Crystal & Symmetry & Case & observed & Theory & Remark & Result \\
\hline
Ba4Sr3Ca2 & C2/m & - & - & r2SCAN & - & mass density 2.85 g/cc \\
melt-quenched amorphous SiO$_{1.69}$N$_{0.21}$ & - & - & - & r2SCAN+rVV10 & a learned potential made the glass; the cells have voids & ρ 2.33 g/cc \\
B$_2$O$_6$Sr$_3$ & R$\bar{3}$c, rhombohedral & - & - & r2SCAN & - & mass density 4.26 g/cc; energy relative to competing phases -80 meV atom⁻¹; energy of cohesion 6.24 eV atom⁻¹ \\
dysprosium zirconium nitride (DyZr$_3$N$_2$) & P2$_1$/c, monoclinic & - & - & r2SCAN & - & mass density 7.43 g/cc; energy relative to competing phases 59 meV atom⁻¹; DOS(E$_F$) 0.45 per eV per atom \\
BaIrMgO$_6$Sr & F$\bar{4}$3m, cubic & - & - & r2SCAN & - & mass density 7.01 g/cc; energy relative to competing phases 7 meV atom⁻¹; energy of cohesion 5.28 eV atom⁻¹ \\
cerium vanadium oxide (CeV$_2$O$_5$) & Cmcm, orthorhombic & - & - & r2SCAN & - & mass density 5.97 g/cc; energy relative to competing phases 45 meV atom⁻¹; energy of cohesion 6.46 eV atom⁻¹ \\
aluminum silicide (AlSi$_6$) & I4$_1$/amd, tetragonal & - & - & r2SCAN & - & mass density 2.21 g/cc; energy relative to competing phases 108 meV atom⁻¹; energy of cohesion 4.41 eV atom⁻¹; DOS(E$_F$) 0.13 per eV per atom \\
Cd$_2$FN & Fd$\bar{3}$m, cubic & - & - & r2SCAN & - & mass density 7.339 g/cc; average nearest-neighbor distance 2.388 Å; a-axis lattice constant 9.773 Å; mean bond length between the Cd site and its 6 nearest neighbours 2.449 Å \\
Fe$_3$Mn$_2$O$_{24}$Sr$_4$Y$_4$Zr$_3$ & P2$_1$/c, monoclinic & - & - & r2SCAN & - & mass density 5.59 g/cc; energy relative to competing phases 31 meV atom⁻¹; energy of cohesion 6.31 eV atom⁻¹; DOS(E$_F$) 0.02 per eV per atom \\
zinc-blende GeSi & F-43m & - & - & r2SCAN+rVV10 & - & mass density 3.95 g/cc; energy relative to competing phases 13 meV atom⁻¹; energy of cohesion 4.43 eV atom⁻¹ \\
V8Zn & I4/mmm & - & - & r2SCAN & - & mass density 6.47 g/cc \\
a-Nb$_{70}$Ge$_{30}$ & - & - & - & r2SCAN & a learned potential made the glass & ρ 8.22 g/cc \\
AsBrO$_4$Te & P4/n, tetragonal & - & - & r2SCAN+rVV10 & - & mass density 4.39 g/cc; energy relative to competing phases 73 meV atom⁻¹; energy of cohesion 3.64 eV atom⁻¹ \\
Nb$_3$Zn intermetallic & P4/nmm, tetragonal & - & - & r2SCAN & - & mass density 8.29 g/cc; energy relative to competing phases 126 meV atom⁻¹; energy of cohesion 5.16 eV atom⁻¹; DOS(E$_F$) 0.73 per eV per atom \\
MnCo$_3$ intermetallic & Fm$\bar{3}$m, cubic & - & - & r2SCAN & - & mass density 8.36 g/cc; energy relative to competing phases 18 meV atom⁻¹; energy of cohesion 4.45 eV atom⁻¹; DOS(E$_F$) 0.65 per eV per atom \\
scandium ruthenium selenide (Sc$_7$Ru$_2$Se$_2$) & Imm2, orthorhombic & - & - & r2SCAN & - & mass density 5.05 g/cc \\
CoSn$_3$ intermetallic & Cmce, orthorhombic & no spin & - & r2SCAN+rVV10 & - & mass density 8.49 g/cc; energy of cohesion 3.80 eV atom⁻¹; DOS(E$_F$) 0.371 per eV per atom \\
amorphous Hf42Ti31Ta27 oxide & - & - & - & r2SCAN+rVV10 & a learned potential made the glass & ρ 7.488 g/cc; Young's modulus of elasticity 127.198 GPa; average cation CN 6.080; average bond length 2.030 Å; energy of formation from the elements -3.393 eV atom⁻¹ \\
C$_{14}$H$_{10}$CdN$_2$O$_5$ & P2/c, monoclinic & - & - & r2SCAN+rVV10 & - & mass density 2.12 g/cc \\
melt-quenched amorphous SnO$_2$–In$_2$O$_3$ (71 mol% SnO$_2$, 29 mol% In$_2$O$_3$) & - & - & - & r2SCAN+rVV10 & a learned potential made the glass & ρ 6.721 g/cc; Young's modulus of elasticity 123.992 GPa; average cation CN 5.879; average bond length 2.114 Å; energy of formation from the elements -1.773 eV atom⁻¹ \\
Ag$_3$AsO$_4$ & I$\bar{4}$2m, tetragonal & - & Ag3AsO4 (phase not stated): density 6.657 g/cm³ (298 K, cubic) & r2SCAN & - & mass density 6.24 g/cc; energy relative to competing phases 43 meV atom⁻¹; energy of cohesion 3.57 eV atom⁻¹ \\
Pb3Ge2Si & Imm2 & - & - & r2SCAN & - & mass density 7.101 g/cc; average nearest-neighbor distance 2.568 Å; a-axis lattice constant 4.451 Å; b-axis lattice constant 13.21 Å; unit-cell parameter c 6.322 Å; mean bond length between the Pb site and its 4 nearest neighbours 2.825 Å \\
MnFe$_{14}$Ga intermetallic & Cmmm, orthorhombic & - & - & r2SCAN & - & mass density 7.87 g/cc; energy relative to competing phases 37 meV atom⁻¹; energy of cohesion 4.46 eV atom⁻¹; DOS(E$_F$) 0.71 per eV per atom \\
amorphous Ge33Te61Se6 & - & - & - & r2SCAN+rVV10 & a learned potential made the glass & ρ 5.299 g/cc; Young's modulus of elasticity 21.7 GPa; CN_avg 2.71; average bond length 2.655 Å; energy of formation from the elements 0.0389 eV atom⁻¹ \\